Simulation summary

VNiPd14 (space group P4/mmm)
functional: r2SCAN
plasma frequency: 4.27 eV
rms Fermi velocity: 3.05 ×10⁵ m/s
lowest plasma frequency: 3.78 eV
highest plasma frequency: 4.49 eV

Rb<sub>6</sub>VCl<sub>8</sub> (space group Fm-3m, cubic)
functional: r²SCAN+U+rVV10
site moments (V): 2.56 μB

PtSnO<sub>4</sub> (space group I4<sub>1</sub>md, tetragonal)
functional: r²SCAN with spin–orbit coupling
remark: The undoped crystal's own electrons and holes change the coefficient by 10 μV/K or more up to 10¹⁸ per cm³ at 900 K, and the second set's often at heavier doping and lower temperature too. Those values hang on the gap, and on giving electrons and holes the same relaxation time. r2SCAN usually makes a gap too narrow. HSE06 gives these bands a gap of 2.63 eV
undoped carriers of each sign (900 K): 2e+17 per cm³

La<sub>4</sub>Cd<sub>2</sub>TlIn (space group R-3m, rhombohedral)
functional: r2SCAN
net magnetic moment: 0.2 μB per atom

uranous-uranic oxide (space group Cmmm, orthorhombic), +1.5% biaxial strain in the (010) plane
functional: PBEsol
lattice constant a: 7.038 Å
lattice constant b: 11.39 Å
lattice constant c: 4.187 Å
density: 8.334 g/cm³
mean distance to the nearest neighbour: 2.100 Å
shortest distance from U to its first shell of neighbours: 2.085 Å
measured: unstrained U3O8 (orthorhombic, Amm2): density = 8.3 g/cm³ (293 K)

Ba<sub>2</sub>AlTe<sub>4</sub> (space group P2<sub>1</sub>/m, monoclinic)
functional: HSE06 with spin–orbit coupling
undoped Seebeck coefficient (300 K): 19 μV/K
undoped Seebeck coefficient (600 K): 1 μV/K
undoped Seebeck coefficient (900 K): 1 μV/K

LiZn<sub>2</sub>GaMg (space group I-4m2, tetragonal)
functional: PBEsol
remark: doubtful: the cell is unstable against strain in DFT
elastic constant C11: 5.56 GPa
elastic constant C12: 71.71 GPa
elastic constant C13: 44.02 GPa
elastic constant C33: 79.55 GPa
elastic constant C44: 6.84 GPa

Li<sub>2</sub>CdGeSe<sub>2</sub>Te<sub>2</sub> (space group C2, monoclinic)
functional: HSE06
remark: doubtful
mean electron effective mass: 0.19 electron masses